Within DFT-r2SCAN, Cu₂Hf₃P₄ (P3̄m1, trigonal) is found to have a volume of the unit cell (Z = 1) of 150.0 Å³.
Within DFT-r2SCAN, CdMgS₂ (I4̄2d, tetragonal) is found to have a volume of the unit cell of 382.9 Å³ and a number of formula units Z of 4.
Within SevenNet-0 (machine-learned potential), AcRbSe₂ (P6₃/mmc, hexagonal) is found to have a volume of the unit cell (8 atoms) of 299.4 Å³ and a volume per atom of 37.43 Å³.
Within DFT-HSE06, potassium dithioferrate (C2/c, monoclinic) is found to have a volume of the unit cell of 422.4 Å³ and a number of formula units Z of 4.
Ga₄Au₂Fe₆Dy (Immm, orthorhombic) was studied in DFT-PBE, where its volume of the unit cell equals 386.6 Å³, its number of formula units Z equals 2 and its volume per atom equals 14.87 Å³.
Within DFT-PBEsol, TaVO5 (P2/m) is found to have a volume of the unit cell (14 atoms) of 174.6 Å³.
Within r2SCAN+rVV10, trirutile-type V₂LiF₆ is found to have a volume of the unit cell of 198.2 Å³ and a number of atoms in the cell of 18.
Within PBE+U, Ga₉Fe₂Gd (P6/mmm, hexagonal) is found to have a volume of the unit cell (Z = 1) of 205.7 Å³.
Within MACE-MPA-0 (machine-learned potential), InNiTi (P6₃/mmc, hexagonal) is found to have a volume of the unit cell of 94.50 Å³ and a number of formula units Z of 2.
Within DFT-PBEsol, Zn₄Ag₅Ta (P4/mmm, tetragonal) is found to have a volume of the unit cell of 155.2 Å³, a number of atoms in the cell of 10 and a volume per atom of 15.52 Å³.
Within r2SCAN+rVV10, ZrPdGe (Pnma) is found to have a volume of the unit cell (12 atoms) of 203.6 Å³.
Within r2SCAN+rVV10, NdC₄SeI (P3̄m1, trigonal) is found to have a volume of the unit cell (Z = 2) of 302.7 Å³ and a volume per atom of 21.62 Å³.